DFT results

With PBEsol, we obtain for Cu2HgSiTeS3 in Cm an energy of mixing from Cu2HgSiTe4 and Cu2HgSiS4 in the I-42m structure of 29.50 meV/atom.